Mg2Ge2As3P (space group C2)
functional: r2SCAN
conventional cell volume (16 atoms): 383.6 Å³